Calculated properties

Crystal  Space group  Case  experimental value  Functional  Remark  Result
PbAl2Te4  P4/nbm  -  -  r²SCAN+rVV10  -  per-atom electron population of the occupied Te(5p) states 4.4; occupied Te 5p band centre relative to the VBM -2.04 eV
InZn5Zr6  No. 71  -  -  r2SCAN meta-GGA  -  Im ε_inter at ħω = 3 eV 14; Im ε_inter at ħω = 5 eV 6.9
K2MgP  P4/nmm  -  -  r2SCAN meta-GGA  -  ΔHf -0.5 eV/atom
LaMoMnSi2  I-4m2  -  -  r2SCAN meta-GGA  -  Im ε_inter at ħω = 0.5 eV 46; Im ε_inter at ħω = 0.75 eV 27; Im ε_inter at ħω = 1 eV 34; Im ε_inter at ħω = 1.25 eV 26; Im ε_inter at ħω = 1.5 eV 21; Im ε_inter at ħω = 2 eV 20
Ba3Ta6Si4O26  P-62m  -  -  r2SCAN meta-GGA  -  stiffness coefficient c11 260 GPa; stiffness coefficient c12 89.7 GPa; stiffness coefficient c13 19.2 GPa; stiffness coefficient c33 238 GPa; stiffness coefficient c44 64.8 GPa
YUCl6  R-3  -  -  r²SCAN+U  -  U spin moment magnitude (with SOC) 2.62 μB; total spin mag. moment incl. SO coupling 2.90 μB per formula unit
Al2Mn3Ge  No. 65  -  -  GGA-PBEsol  -  Hill shear modulus 81.10 GPa; Young's modulus E in the Hill approximation 206.9 GPa; Poisson's ratio (Hill) 0.276; polycrystalline longitudinal elastic wave velocity vl 6.406 km s⁻¹; S-wave velocity of the polycrystalline material 3.564 km s⁻¹; elastic Debye temperature θD 507.4 K
Al2Cu2Ti  No. 139  -  -  PBEsol+DMFT  -  largest screened d-shell local moment in the paramagnetic phase 0.503 μB; maximum short-time (τ = 0) d-shell moment 1.710 μB; quasiparticle mass enhancement 1/Z 1.496
BaZn2P2O8  No. 14  barium-on-zinc antisite, 4e site (0.43, 0.07, 0.71)  -  DD-RSH-CAM  -  E(+/0) - E_VBM 2.27 eV; E_CBM - E(+/0) 6.63 eV
zincblende ZnTe  -  interstitial chromium (Cr(i)) diffusion, singly positive, unpaired electrons: 5  -  HSE06 hybrid DFT  this method missed its lab check  3D migration barrier 0.36 eV
ReK4O5  No. 79  -  -  r2SCAN meta-GGA  -  net spin moment 0.1 μB/atom
Na4Sc3CrTe8  R-3m  -  -  r²SCAN+rVV10  -  energy above the convex hull 20 meV per atom; cohesive energy (E_coh) 3.79 eV/atom; mass per unit volume 4.84 g/cm^3; ΔEf with SOC -1.218 eV/atom
TiGeO4  Cmmm  at 300 K  -  r2SCAN meta-GGA  -  median speed of the phonons responsible for heat conduction along the hardest heat-flow direction 3.3 km s⁻¹; median relaxation time of heat-carrying phonons along the lowest-κ direction 7.2 ps
Cr5Si3  No. 140  -  -  r2SCAN meta-GGA  -  logarithmic volume derivative of the magnetic moment 3.21; bulk modulus 140 GPa
IrCoFe2  No. 123  -  -  r2SCAN meta-GGA  -  shear modulus of elasticity 103 GPa; elastic modulus 268 GPa
La2Se3O9  No. 9  -  La2Se3O9 (Pnma): formation enthalpy = -2852.2 kJ/mol (298 K)  r2SCAN meta-GGA  -  ΔHf -2.0 eV/atom
Cu2BaSb2  No. 12  -  -  r2SCAN meta-GGA  -  average interband contribution to Im(ε) in the 800–2500 nm range 16
Ni2Zn  C2/m  -  -  r2SCAN meta-GGA  -  shortest Ni–Zn bond length 2.45 Å; nearest-neighbour Ni–Ni distance 2.46 Å
Nb4TaC5  No. 166  -  -  HSE06 hybrid DFT  -  D(E) averaged from about 0.4 eV below to about 0.4 eV above EF 0.298 states/eV per atom
β-Si3N4  -  phosphorus substituting for silicon next to phosphorus substituting for silicon  -  r2SCAN meta-GGA  some electrons of P_Si–P_Si(-4) may be the host's own; P_Si–P_Si(-4) may not be converged  metastable E(3−/4−) - E_VBM 4.29 eV
Rh3La2Si  No. 166  -  -  r2SCAN meta-GGA  -  shortest Rh–Si bond length 2.57 Å; shortest La–Rh bond length 2.89 Å
La4GeSi3  No. 25  (001) biaxial strain, ε = +0.75%  -  GGA-PBEsol  -  D(E) averaged from about 0.2 eV below to about 0.2 eV above EF 0.917 states/eV per atom; elastic strain energy 1.300 meV per atom; mean biaxial stress (tension positive) 1.057 GPa
CuPt8  No. 139  keeping the Rh8Cu lattice  -  GGA-PBEsol  -  D(E) averaged from about 0.2 eV below to about 0.2 eV above EF 1.084 states/eV per atom; Hill shear modulus 129.4 GPa; Young's modulus E in the Hill approximation 353.6 GPa; C11 640.6 GPa; C12 300.7 GPa; C13 385.4 GPa
WSr3O6  No. 14  interstitial hydrogen atom  -  r²SCAN with HSE06 band edges  further charges may be stable  0–0 transition energy for hole capture starting from charge state 0 3.55 eV; PL band maximum ħω_max for radiative capture of a VBM hole in charge state 0 2.71 eV; PL FWHM (300 K, hole capture, initial charge 0) 0.64 eV
full-Heusler AlTaFe2  No. 225  -  -  r2SCAN meta-GGA  -  F_vib(50 K) 48 meV per atom; F_vib(100 K) 46 meV per atom; F_vib(200 K) 36 meV per atom; F_vib(298 K) 17 meV per atom; F_vib(600 K) -82 meV per atom; F_vib(1000 K) -272 meV per atom
PtNi8B2  No. 12  -  -  r2SCAN meta-GGA  -  spin-orbit-corrected cohesive energy E_coh 5.02 eV/atom
Sn3Ni4Sb9  No. 8  -  -  r2SCAN meta-GGA  -  worst-axis ρ0λ 52.8 ×10⁻¹⁶ Ω m²
La2SbTe  Cmme  -  -  PET-MAD-S 1.6 (machine-learned potential)  without LO-TO splitting  top zone-centre optical mode 135 cm⁻¹
orthorhombic Bi2TeO6(110) covered by antiperovskite Ti3InN(111)  -  -  -  r²SCAN+rVV10  this method failed a lab check: work of separation  work per unit area to separate the interface into two free surfaces 4.19 J/m²
Zr5CuIn4  P4/mmm  -  -  r2SCAN meta-GGA  -  CIE L* 74; CIE 1976 a* coordinate 1; yellowness (b*) 2; C* value in CIELAB color space 2
PtRh3Ca2Ge4  No. 115  -  -  r2SCAN meta-GGA  -  CIE L* 79; CIE 1976 a* coordinate 6; yellowness (b*) 9; C* value in CIELAB color space 11
ZnPt3Ca2Ge4  No. 115  -  -  r2SCAN meta-GGA  -  per-atom electron population of the occupied Ge(4p) states 3.2; DOS-weighted average of E − EF over occupied Ge 4p states -3.61 eV